First-principles data

r²SCAN, at 300 K with vibrations gives orthorhombic Mn2VO5 (space group #62) a volume at 300 K with vibrations by r2SCAN of 12.17 Å³ per atom. r²SCAN+rVV10, at 300 K with vibrations predicts that monoclinic CuAlTeSe (space group #9) has a volume at 300 K with vibrations by r2SCAN of 24.29 Å³ per atom. r²SCAN, at 300 K with vibrations predicts that L11 NiCu has a volume at 300 K with vibrations by r2SCAN of 11.02 Å³ per atom. r²SCAN, at 300 K with vibrations predicts that orthorhombic BaLaGa3O7 (space group #35) has a volume at 300 K with vibrations by r2SCAN of 15.22 Å³ per atom.